Computed values

r2SCAN predicts that Y2ZnSi2 [P4/mbm] has a volume-normalized absorption cross section of a small nanosphere in water (400–700 nm) of 12 μm²/μm³ and a volume-normalized absorption cross section of a small nanosphere in water (700–1350 nm) of 5.7 μm²/μm³.
r2SCAN predicts that Li4RuPdGa2 [P-4m2] has a volume-normalized absorption cross section of a small nanosphere in water (400–700 nm) of 22 μm²/μm³ and a volume-normalized absorption cross section of a small nanosphere in water (700–1350 nm) of 4.1 μm²/μm³.